{"compound": "C3H5AgOS2", "space_group": "P2_1/c", "method": "r²SCAN+rVV10", "O 2p electron count per atom (filled states)": 4.0, "O 2p-band center vs. VBM (occupied states) [eV]": -5.81, "S 3p electron count per atom (filled states)": 4.3, "S 3p-band center vs. VBM (occupied states) [eV]": -2.84}